Within DFT-HSE06, Hg2MgSTe2 (space group P1) is found to have a unit cell volume (6 atoms) of 187.3 Å³.
BaO6Sr2Zn3 (space group C2) was studied in AM05, where its unit cell volume (24 atoms) equals 376.4 Å³.
Within DFT-r2SCAN, LuGeAsTe4 (space group Pnma) is found to have a unit cell volume of 892.1 Å³ and a number of formula units Z of 4.
Within DFT-r2SCAN, C3InSe6Ta6 (space group P31m) is found to have a unit cell volume of 314.4 Å³ and a number of formula units Z of 1.
F3Sb (space group Ama2) was studied in DFT-r2SCAN, where its unit cell volume (16 atoms) equals 261.9 Å³ and its volume per atom equals 16.37 Å³.
Within rMS-RPBEl, Al3LaSc2 (space group P4/mmm) is found to have a unit cell volume (Z = 1) of 132.8 Å³ and a volume per atom of 22.13 Å³.
CuSc3 (space group Immm) was studied in DFT-PBEsol, where its unit cell volume equals 160.2 Å³ and its number of atoms in the cell equals 8.
delta-WN (space group P-6m2) was studied in MACE-MPA-0 (machine-learned potential), where its unit cell volume equals 19.68 Å³ and its number of formula units Z equals 1.
Within r2SCAN+rVV10, CaNiGe (space group Pnma) is found to have a unit cell volume of 211.2 Å³, a number of formula units Z of 4 and a volume per atom of 17.60 Å³.
Within WC, Lu2Ni3Ru (space group R-3m) is found to have a unit cell volume (hexagonal axes) of 264.5 Å³ and a number of atoms in the cell of 18.
Within DFT-PBE, Al15Ta2V3 (space group I4/mmm) is found to have a unit cell volume of 610.0 Å³ and a number of formula units Z of 2.
IrLaMg (space group P-62m) was studied in DFT-r2SCAN, where its unit cell volume (Z = 3) equals 202.1 Å³.
Within r2SCAN+rVV10, CrCu2Te4 (space group P-42m) is found to have a unit cell volume of 184.5 Å³ and a number of formula units Z of 1.
Within OFR2, BCaCuNi3 (space group P6/mmm) is found to have a unit cell volume of 148.2 Å³, a number of formula units Z of 2 and a volume per atom of 12.35 Å³.
HfTiS3Se (space group Cm) was studied in HSE06+D3, where its unit cell volume equals 261.0 Å³, its number of atoms in the cell equals 12 and its volume per atom equals 21.75 Å³.
Within DFT-r2SCAN, AsHg2Sb3Sn2 (space group P1) is found to have a unit cell volume of 266.5 Å³ and a number of formula units Z of 1.